First-principles data

rhombohedral Lu₂C in R3̄m by r2SCAN+rVV10 → volume of the unit cell (hexagonal axes, 9 atoms) 182.6 Å³
rhombohedral Cs₄MnSb₂Cl₁₂ in R3̄m by r2SCAN+U+rVV10 → unit cell volume (hexagonal axes, 57 atoms) 1749 Å³
tetragonal SrCuN in P4₂/mmc by r2SCAN+rVV10 → volume of the conventional unit cell 102.7 Å³, number of formula units Z 2
Mo3Te5Se in R3 by r2SCAN+rVV10 → cell volume V (hexagonal axes) 683.4 Å³, number of atoms in the cell 27
tetragonal BaSmIr in P4̄2₁m by r²SCAN → volume of the unit cell 371.6 Å³, number of atoms in the cell 12
hcp Sm in P63/mmc by r²SCAN → volume of the conventional unit cell (2 atoms) 69.60 Å³
hexagonal InSbS₂ in P6̄m2 by GGA-PBE → unit cell volume (4 atoms) 113.2 Å³, volume per atom 28.31 Å³
HoPtSb in F-43m by r²SCAN → cell volume V 280.8 Å³, number of formula units Z 4, volume per atom 23.40 Å³